- CaMnSi (P4/nmm): r2SCAN volume of the unit cell 124.3 Å³, number of atoms in the cell 6
- K₂CaZnF₆ (potassium calcium zinc fluoride) (No. 225): PET-MAD-S 1.6 (machine-learned potential) volume of the unit cell (40 atoms) 601.2 Å³
- KAu₂As (potassium gold arsenide) (No. 63): r2SCAN volume of the unit cell 460.4 Å³, number of formula units Z 4
- KLiGe₂O₅ (No. 14): HSE06 volume of the unit cell 525.2 Å³, number of formula units Z 4
- alpha-Mg₃Bi₂: LDA volume of the unit cell (Z = 1) 136.4 Å³
- TbInF₄ (terbium indium fluoride) (No. 8): r2SCAN volume of the unit cell (12 atoms) 203.0 Å³
- PdCu2Sn4 (R-3m): r2SCAN volume of the unit cell (hexagonal axes, 21 atoms) 429.0 Å³
- NiCuC₄N₄ (No. 63): r2SCAN+rVV10 volume of the unit cell 578.9 Å³, number of atoms in the cell 40, volume per atom 14.47 Å³